Crystal, Space group, Case, experiment, Method, Remark, Top optical phonon [cm-1]
cubic Nd-Tl compound NdTl, Pm3̄m, -, -, DFT-r2SCAN, without LO-TO splitting, 77
NbTi5C6, P-3m1, +1.5% uniaxial strain along [0001], -, DFT-PBEsol, without LO-TO splitting, 717
delta-GaSe, P63mc, -, "GaSe (ε, P-6m2): highest zone-centre phonon = 308 cm⁻¹ (298 K, A1' mode, Raman)", r2SCAN+D4, without LO-TO splitting, 310
rhombohedral platinum dioxide (PtO₂), R3̄m, -, "PtO2 (α, P-3m1): highest zone-centre phonon = 560 cm⁻¹ (Eg, highest of Raman-active modes only, Raman scattering)", r2SCAN+D3(BJ), without LO-TO splitting, 583
LaIrCoO6, P312, -, -, DFT-PBEsol, without LO-TO splitting, 689
triclinic US₂O₉, P1̄, -, -, DFT-r2SCAN, without LO-TO splitting, 1375
orthorhombic GaAlPAs, Pmm2, "+2.25% biaxial strain in the (100) plane, other dimensions held", -, DFT-PBEsol, without LO-TO splitting, 390
tetragonal BiSeO, I4/mmm, -, -, DFT (LDA), without LO-TO splitting, 407